{"formula": "Ga2RhLi", "sg": "Fm-3m, no. 225", "xc": "DFT-PBEsol", "lowest optical phonon at the zone centre (negative if imaginary) [cm⁻¹]": 165.3, "mean linear thermal expansion coefficient at 300 K [10⁻⁶/K]": 14.75, "mean Grüneisen parameter at 300 K": 1.917, "heat capacity at constant pressure at 300 K [J/(mol K)]": 93.96, "entropy at 298.15 K [J/(mol K)]": 127.72}
{"formula": "TaP", "sg": "P-6m2", "xc": "DFT-PBEsol", "lowest optical phonon at the zone centre (negative if imaginary) [cm⁻¹]": 346.9, "mean linear thermal expansion coefficient at 300 K [10⁻⁶/K]": 4.988, "mean Grüneisen parameter at 300 K": 1.357, "heat capacity at constant pressure at 300 K [J/(mol K)]": 43.62, "entropy at 298.15 K [J/(mol K)]": 48.64}
{"formula": "Cu4TiTe4", "sg": "P-43m", "xc": "r2SCAN, harmonic, at constant volume", "harmonic heat capacity at 298 K by r2SCAN [J/(mol K)]": 215.1}
{"formula": "AlRu2W", "sg": "Fm-3m, no. 225", "xc": "DFT-PBEsol", "lowest optical phonon at the zone centre (negative if imaginary) [cm⁻¹]": 148.4, "mean linear thermal expansion coefficient at 300 K [10⁻⁶/K]": 7.737, "mean Grüneisen parameter at 300 K": 2.312, "heat capacity at constant pressure at 300 K [J/(mol K)]": 96.12, "entropy at 298.15 K [J/(mol K)]": 126.00}
{"formula": "Ba3BiN", "sg": "R3m", "case": "element: Ba", "xc": "PBEsol, harmonic, at constant volume", "harmonic heat capacity at 298 K by PBEsol [J/(mol K)]": 120.0}
{"formula": "Mg2Sr2LiN3", "sg": "P63/mmc, no. 194", "xc": "PBEsol, quasi-harmonic to first order, at constant pressure", "heat capacity at constant pressure at 300 K by PBEsol [J/(mol K)]": 169.6}
{"formula": "defect chalcopyrite mercury gallium selenide (HgGa2Se4)", "xc": "PET-OMAD-S (machine-learned potential)", "lowest optical phonon at the zone centre (negative if imaginary) [cm⁻¹]": 48.28, "mean linear thermal expansion coefficient at 300 K [10⁻⁶/K]": 9.912, "mean Grüneisen parameter at 300 K": 0.667, "heat capacity at constant pressure at 300 K [J/(mol K)]": 167.51, "entropy at 298.15 K [J/(mol K)]": 280.70}
{"formula": "NiSi2AsP2", "sg": "Imm2, no. 44", "xc": "PBEsol, quasi-harmonic to first order, at constant pressure, with the electrons' part, if any", "heat capacity at constant pressure at 300 K by PBEsol [J/(mol K)]": 127.8}